Simulation summary

Ti$_2$MoN$_3$ in Immm was studied in MACE-MPA-0 (machine-learned potential), where its unit cell volume (Z = 2) equals 116.3 Å³.